DFT results

DFT (PBEsol) run on Sc₃Ag₂In (#123) finished: cell volume = 120.9 Å³, number of atoms in the cell = 6
DFT-LDA run on HfTiSi (P4/nmm) finished: volume of the unit cell = 100.6 Å³, number of atoms in the cell = 6
r2SCAN meta-GGA run on scheelite-type thorium germanate finished: unit-cell volume = 306.5 Å³, number of atoms in the cell = 24, volume per atom = 12.77 Å³
r2SCAN meta-GGA run on Pa₂As₃ (#129) finished: unit cell volume = 228.1 Å³, number of formula units Z = 2
r2SCAN+rVV10 run on CsCoO₂ (#63) finished: volume of the unit cell (16 atoms) = 343.5 Å³
HSE06 hybrid DFT run on K4Pt2TeSe3 (Cm) finished: unit cell volume (20 atoms) = 577.8 Å³
r2SCAN+rVV10 run on PtS4F (P-1) finished: cell volume V = 259.1 Å³, number of formula units Z = 2, volume per atom = 21.59 Å³
r2SCAN meta-GGA run on MgZn₇S₆Se₂ (#156) finished: unit-cell volume = 331.0 Å³, number of formula units Z = 1